Calculated properties

DFT-PBEsol run on BaSrPb₄Te₆ (C2/m), -3.6% [010] uniaxial strain, lateral dimensions fixed finished: calculated minimum direct band gap = 1.131 eV
HISS run on Ra₂GeO₄ (I4/mmm) finished: calculated minimum direct band gap = 5.008 eV, harmonic average of the effective mass of holes over crystal directions = 1.252 m_0